Simulation summary

When Li3AsS3Te (R3m, No. 160) is calculated with MACE-MPA-0 (machine-learned potential), the Hill-averaged shear modulus GH is 6.84 GPa, the Young's modulus (Voigt–Reuss–Hill average) is 17.24 GPa, the elastic constant C11 is 24.46 GPa, the elastic constant C12 is 8.97 GPa, the elastic constant C13 is 7.13 GPa and the elastic constant C33 is 15.52 GPa.
When KHgIn3 (I4mm, No. 107) is calculated with DFT-r2SCAN, the average volume per atom is 29.2 Å^3/atom.
When a-Si–As–Te–S (15 at.% Si, 5 at.% As, 50 at.% Te and 30 at.% S) is calculated with r2SCAN+rVV10 (remark: a learned potential made the glass; the alloy has partly unmixed; this method failed its lab check; its conductivities tend to be low), the Allen-Feldman thermal conductivity at 600 K is 0.138 W/(m·K).
When ScPdZn (Cmcm, No. 63) is calculated with DFT-PBEsol, the heat of formation is -0.72 eV per atom.
We ran r2SCAN+rVV10 on face-centered cubic Al(111)/tetragonal Ba3SiO5(001), lattice match 3 (remark: this method failed a lab check: work of separation) and found that its interfacial work of separation is 1.08 J m-2.
When Ti2CoZn2 (I4/mmm) is calculated with DFT-r2SCAN (remark: metallic, and in good metals electrons carry most of the heat), the B/G is 1.91, the longitudinal acoustic velocity is 5.53 km s⁻¹, the S-wave velocity VS is 3.07 km s⁻¹, the average sound velocity is 3.42 km s⁻¹, the Debye temperature is 419 K and the minimum lattice contribution to the thermal conductivity is 1.1 W/(m·K).
We ran DFT-r2SCAN on Ni7Au2 (P-31m, No. 162) and found that its density is 12.1 g/cc.
When Mg3NbIr4 (P4/mmm, No. 123) is calculated with DFT-r2SCAN, the calculated energy gap including spin-orbit interaction is 0.00 eV.
When LaAuO (P4/nmm, No. 129) is calculated with DFT-r2SCAN, the in-plane electron effective mass m*ab is 0.19 m_e and the electron effective mass along [001] is 18 m_e.
We ran PET-OMat-S+D3(BJ) (machine-learned potential) on B2Cl3I3 (Pm, No. 6) and found that its minimum optical phonon frequency ω_min at the Γ point (imaginary modes negative) is 21.15 1/cm.
We ran DFT-r2SCAN on ScPtSn (P-62c) and found that its ωp is 1.93 eV, its rms electron group velocity at EF is 2.47 ×10⁵ m/s, its product of resistivity and mean free path is 36.7 ×10⁻¹⁶ Ω m², its lowest plasma frequency ωp is 1.35 eV, its largest intraband plasma frequency is 2.74 eV and its ρλ along the most favorable axis is 22.0 ×10⁻¹⁶ Ω m².
When Ca2Sc8N9 (R-3m, No. 166) is calculated with DFT-r2SCAN, the average volume per atom is 12.9 Å^3/atom.